PBE0@PBE predicts that lithium antimonide (Fm3̄m) (at 4.5 GPa) has a calculated band gap Eg of 1.90 eV. Experiment gives Li3Sb (β, Fm-3m) at ambient pressure a band gap of 1.25 eV.
r2SCAN+rVV10 gives magnesium thiocyanate (C2/m) a calculated band gap Eg of 4.22 eV.
r2SCAN meta-GGA gives NaZnP (P6₃/mmc) a calculated band gap Eg of 1.64 eV.
HSE06 hybrid DFT predicts that BeHF (P4̄) has a calculated band gap Eg of 7.41 eV.